{"compound": "NaAg3Cl4", "space_group": "I-42m", "method": "r2SCAN+rVV10", "energy separation ΔE to the next valence band [eV]": 0.32}
{"compound": "PtS3SnTe", "space_group": "P3m1", "system": "point defect Br_S (site 2 of 3), 1 in 12", "method": "r2SCAN+rVV10", "unit cell dimension a [Å]": 3.703, "lattice constant c [Å]": 11.81, "mean dopant–neighbour distance over the 3 closest atoms [Å]": 2.657, "ΔV/V (per-atom volumes) [%]": 1.710}